Calculated properties

1. Sr2GaBr (space group P21/m): r2SCAN+rVV10 absorptive part of the interband relative permittivity at 0.5 eV 9.3, absorptive part of the interband relative permittivity at 0.75 eV 13, absorptive part of the interband relative permittivity at 1 eV 14, absorptive part of the interband relative permittivity at 1.25 eV 15, absorptive part of the interband relative permittivity at 1.5 eV 14, absorptive part of the interband relative permittivity at 2 eV 12